Task: estimate the DFT (r2SCAN) result for Pt<sub>3</sub>RhY<sub>4</sub> in #25.
Answer: Y 4d orbital occupancy per atom 1.9, band center ε_4d − E<sub>F</sub> of occupied Y states -2.65 eV, Rh 4d orbital occupancy per atom 8.5, band center ε_4d − E<sub>F</sub> of occupied Rh states -2.14 eV, Pt 5d orbital occupancy per atom 9.0 and band center ε_5d − E<sub>F</sub> of occupied Pt states -3.48 eV